Computed values

Crystal & Space group & Theory & Result \\
\hline
P-43n Ag3PO4(100) on Fm-3m MgO(100) & - & r2SCAN+rVV10 & work of separation 0.92 J/m²; shortest distance across 2.09 Å; interface dipole 0.68 eV \\
alpha-CuMoO4 & P-1 & r²SCAN & hole mass (at 16° from the normal to the ac plane) 11 m_e; hole mass (at 16° from a) 24 m_e; hole mass (at 13° from c) 38 m_e \\